Calculated properties

We ran r²SCAN with HSE06 band edges on Al2Mo3O12 (Pbcn) and found that its Fermi-level limit for hole doping measured upward from the top of the valence band is 1.44 eV. When AlCa3P3 (Pnma, no. 62) is calculated with r²SCAN with HSE06 band edges, the Fermi-level limit for hole doping measured upward from the top of the valence band is 0.08 eV and the n-type doping limit below the CBM is -0.42 eV. We ran r²SCAN with HSE06 band edges on monoclinic Cu2SiS3 (Cc) and found that its Fermi-level limit for hole doping measured upward from the top of the valence band is -0.38 eV and its n-type doping limit below the CBM is 1.24 eV. When stannite ZnCu2SiTe4 is calculated with r²SCAN+rVV10 with HSE06 band edges, the Fermi-level limit for hole doping measured upward from the top of the valence band is -0.13 eV and the n-type doping limit below the CBM is 0.70 eV. When GaInAg2O4 (P-3m1, no. 164) is calculated with r²SCAN with HSE06 band edges (remark: only lower bounds), the Fermi-level limit for hole doping measured upward from the top of the valence band is -0.45 eV and the n-type doping limit below the CBM is -0.40 eV. We ran r²SCAN with HSE06 band edges on scandium orthoaluminate perovskite (Pnma, no. 62) and found that its Fermi-level limit for hole doping measured upward from the top of the valence band is 0.73 eV and its n-type doping limit below the CBM is 1.07 eV. When pyrite-type platinum diphosphide (Pa-3, no. 205) is calculated with r²SCAN with HSE06 band edges, the Fermi-level limit for hole doping measured upward from the top of the valence band is -1.23 eV and the n-type doping limit below the CBM is -0.60 eV.